RbAsS3 (space group Immm) by r2SCAN => unit cell volume (Z = 4) 590.8 Å³
Ge₂TeSe (space group R3m) by HSEsol => unit-cell volume (hexagonal axes) 310.7 Å³, number of formula units Z 3